r²SCAN gives AgIn5Hf2(BO3)8 (P-1) a total magnetic moment of 0.00 μB per formula unit.

HISS gives SmBi<sub>2</sub>O<sub>4</sub>Br (P4/mmm) (remark: other calculations of this phase find no net moment) a total magnetic moment of 5.00 μB per formula unit.

r²SCAN+rVV10 predicts that FeSc<sub>2</sub>TaS<sub>6</sub> (P-31m) has a total magnetic moment of 0.00 μB per formula unit.

r²SCAN gives LaHf3N4 (R-3m) a total magnetic moment of 0.00 μB per formula unit.

r²SCAN predicts that Hf8C2N3 (C2/m) has a total magnetic moment of 0.00 μB per formula unit.

r²SCAN gives V2Pd4Au3 (Immm) a total magnetic moment of 0.00 μB per formula unit.

r²SCAN+rVV10 predicts that BaHg<sub>3</sub>Bi<sub>2</sub> (C2/m) has a total magnetic moment of 0.00 μB per formula unit.

r²SCAN predicts that BaPt<sub>2</sub>S<sub>3</sub> (P4<sub>1</sub>2<sub>1</sub>2) has a total magnetic moment of 0.00 μB per formula unit.